We ran r2SCAN on Sc2IrIn8 (space group P4/mmm) and found that its volume of the unit cell (Z = 1) is 244.5 Å³.
When ZrSi₅N₈ (space group I4̄, No. 82) is calculated with GFN1-xTB (tight binding), the volume of the unit cell (28 atoms) is 308.6 Å³ and the volume per atom is 11.02 Å³.
We ran MS2 on HfNbAsP (space group P6₃mc, No. 186) and found that its volume of the unit cell (8 atoms) is 140.8 Å³.
When Ca₂H₂S₃ (space group P3̄m1, No. 164) is calculated with PBEsol, the volume of the unit cell (Z = 1) is 139.0 Å³.
When WO₃ (space group P6/mmm, No. 191) is calculated with TM, the volume of the unit cell (Z = 1) is 43.34 Å³.
We ran r2SCAN on Zr₃Ti₂Sb₃S (space group P6₃/mcm, No. 193) and found that its volume of the unit cell is 354.8 Å³, its number of formula units Z is 2 and its volume per atom is 19.71 Å³.
We ran r2SCAN on ZrNiGe₂ (space group P4/nmm, No. 129) and found that its volume of the unit cell (Z = 2) is 129.4 Å³.
When KTaO₃ (space group Pm3̄m, No. 221) is calculated with revPBE+D3, the volume of the unit cell is 64.35 Å³, the number of atoms in the cell is 5 and the volume per atom is 12.87 Å³.
When AgSbSe₃ (space group Cmcm, No. 63) is calculated with r2SCAN, the volume of the unit cell is 504.4 Å³ and the number of formula units Z is 4.
We ran LDA on NbW₂MoSi₈ (space group P2/m, No. 10) and found that its volume of the unit cell (12 atoms) is 161.6 Å³ and its volume per atom is 13.46 Å³.
When AgAl (space group C2/m, No. 12) is calculated with PET-MAD-S 1.6 (machine-learned potential), the volume of the unit cell is 264.2 Å³ and the number of atoms in the cell is 16.
We ran r2SCAN on Sc2Cu2Sn (space group P4/mbm) and found that its volume of the unit cell is 179.0 Å³ and its number of atoms in the cell is 10.
When La₂PdPtPAsO₂ (space group Pmm2, No. 25) is calculated with PBEsol, the volume of the unit cell (8 atoms) is 141.9 Å³.
We ran rVV10 on Ti₂SiPTe₂ (space group P4̄m2, No. 115) and found that its volume of the unit cell (6 atoms) is 125.6 Å³.
We ran LDA on w-BN and found that its volume of the unit cell is 23.12 Å³ and its number of formula units Z is 2.
We ran HSE06+D3 on KSnP (space group R3m, No. 160) and found that its volume of the unit cell (hexagonal axes) is 250.8 Å³ and its number of formula units Z is 3.
We ran rev-vdW-DF2 on Ti₂W₂S₅Se₃ (space group Cm, No. 8) and found that its volume of the unit cell is 462.1 Å³ and its number of formula units Z is 2.
We ran GFN1-xTB (tight binding) on Sc₃Si₆N₁₁ (space group P4bm, No. 100) and found that its volume of the unit cell (Z = 2) is 485.8 Å³ and its volume per atom is 12.14 Å³.
We ran r2SCAN on YMn2B6 (space group Immm) and found that its volume of the unit cell is 164.3 Å³, its number of atoms in the cell is 18 and its volume per atom is 9.130 Å³.
When PdFe₂ (space group P3̄m1, No. 164) is calculated with PET-OMat-S (machine-learned potential), the volume of the unit cell (Z = 1) is 39.99 Å³.
We ran PET-OMat-S+D3(BJ) (machine-learned potential) on InSc3Al2N6 (space group Cm) and found that its volume of the unit cell is 311.4 Å³ and its number of formula units Z is 2.
We ran r2SCAN on ZnAl₂SnN₄ (space group Pm, No. 6) and found that its volume of the unit cell (8 atoms) is 95.33 Å³ and its volume per atom is 11.92 Å³.
We ran r2SCAN+U on triclinic CuWO₄ and found that its volume of the unit cell is 133.7 Å³ and its number of formula units Z is 2.
We ran LDA on MgSc3N (space group Pm-3m) and found that its volume of the unit cell (Z = 1) is 86.35 Å³.